compound; symmetry; method; remark; result
Ti2Nb4C; C2/m; r2SCAN+rVV10; -; net magnetic moment 0.00 μB per formula unit
Y₇Fe₆Co₁₆; Fm3̄m, #225; r²SCAN; -; total magnetic moment 35.68 μB/formula unit
HfNF; Pbcm, #57; HSE; -; net moment per formula unit 0.00 μB
Mn₃In₂Si; Cmmm, #65; r²SCAN; "doubtful: the cells may differ in a second way, such as a distortion that only some of them made, so their differences needn't come from the stated change; another spin order may be lower"; magnetic moment 9.11 μB/formula unit